{"compound": "PrCd intermetallic", "space_group": "Pm-3m", "method": "r2SCAN", "remark": "4f moments left out", "log-log slope of magnetic moment versus volume": 0.30, "bulk modulus [GPa]": 50.4}
{"compound": "Mg3Zn2Ga intermetallic", "space_group": "Cmmm", "method": "r2SCAN", "volume [Å3/atom]": 18}